Computed values

When a MnGa(101) (P4/mmm)/CaAl₄O₇(100) (C2/c) stack is calculated with r2SCAN+rVV10 with HSE06 band edges (remark: this method failed a lab check: a barrier's change between two metals on one substrate), the Schottky barrier to the conduction band is 1.87 eV and the Schottky barrier to the valence band is 4.01 eV. We ran r2SCAN with HSE06 band edges on the interface between PtBi₂ and Ge(111) (remark: this method failed its lab check) and found that its Schottky barrier to the conduction band is 0.70 eV. When the interface between Ir₂P and AlGaN₂(0001̄) is calculated with r2SCAN with HSE06 band edges (remark: this method failed its lab check), the Schottky barrier to the conduction band is 1.53 eV and the Schottky barrier to the valence band is 2.66 eV. When P-6m2 NbN(10-12) on Pmn21 AgCd2GaS4(100) is calculated with r2SCAN+rVV10 with HSE06 band edges (remark: this method failed a lab check: a barrier's change between two metals on one substrate), the Schottky barrier to the conduction band is 0.399 eV and the Schottky barrier to the valence band is 1.83 eV. When CuZn(110) on TeO2(101) (paratellurite structure) is calculated with r2SCAN+rVV10 with HSE06 band edges, the Schottky barrier to the conduction band is 1.52 eV. We ran r2SCAN+rVV10 with HSE06 band edges on P-3m1 Sc2C(0001) on P-421m BaS3(001), fit 2 (remark: this method failed a lab check: a barrier's change between two metals on one substrate) and found that its Schottky barrier to the conduction band is 0.288 eV and its Schottky barrier to the valence band is 2.16 eV. We ran r2SCAN with HSE06 band edges on the interface between CoSi₂ and AlAs(001) (remark: this method failed a lab check: a barrier's change between two contacts on one III–V crystal; this method failed a lab check: a barrier's change between two nitrides or other such compounds on Si or Ge) and found that its Schottky barrier to the conduction band is 0.931 eV and its Schottky barrier to the valence band is 1.06 eV. When the Hf-ended SrHfO₃(101) (orthorhombic perovskite type)–NiAl(110) interface is calculated with r2SCAN+rVV10 with HSE06 band edges, the Schottky barrier to the conduction band is 2.69 eV. When the interface between HfNi₂Ga and CdS(0001) is calculated with r2SCAN with HSE06 band edges (remark: this method failed its lab check), the Schottky barrier to the conduction band is -0.37 eV and the Schottky barrier to the valence band is 2.53 eV. We ran r2SCAN with HSE06 band edges on the interface between ZrNi₂Si₂ and GaAs(001) (remark: this method failed its lab check) and found that its Schottky barrier to the conduction band is 0.75 eV and its Schottky barrier to the valence band is 0.48 eV. When a WSi₂(101) (I4/mmm)/TaRuSb(110) (F4̄3m) stack is calculated with r2SCAN+rVV10 with HSE06 band edges (remark: this method failed a lab check: a barrier's change between two metals on one substrate), the Schottky barrier to the conduction band is 0.46 eV and the Schottky barrier to the valence band is 0.79 eV. When a Nb₂AlC(101̄0) (P6₃/mmc)/BaTiF₆(112̄0) (R3̄m) stack is calculated with r2SCAN+rVV10 with HSE06 band edges (remark: this method failed a lab check: a barrier's change between two metals on one substrate), the Schottky barrier to the conduction band is 0.560 eV and the Schottky barrier to the valence band is 6.08 eV.